Simulation summary

According to DFT (r2SCAN), CaYbCo4Ge4 in Cmmm has a unit cell volume of 313.9 Å³ and a number of formula units Z of 2.

At the PBE+U level, triclinic Li4MnFe3O8 (lithium manganese iron oxide) in P-1, #2 shows a unit cell volume (16 atoms) of 150.7 Å³.

According to DFT (PBEsol), monoclinic PdZnP4 (palladium zinc phosphide) in Pc, #7 has a unit cell volume (12 atoms) of 200.3 Å³ and a volume per atom of 16.69 Å³.

According to r2SCAN+rVV10, tetragonal BrFN2Ti2 in P4mm, #99 has a unit cell volume of 106.0 Å³ and a number of atoms in the cell of 6.